Simulation summary

Tl2Pt3SeS3 in Pm, monoclinic by HSE06 => calculated Eg 0.65 eV
TiNb2Al in P4/mmm, tetragonal by PBEsol => ρ_calc 6.502 g/cm³, mean NN distance 2.796 Å, length of lattice vector a 3.378 Å, unit cell dimension c 5.834 Å, ⟨d⟩ from the Nb site to its 14 NNs 2.981 Å